At the r2SCAN meta-GGA level, Ti3Si4C7 (space group R3m, rhombohedral) shows a unit cell volume (hexagonal axes) of 483.0 Å³ and a number of atoms in the cell of 42.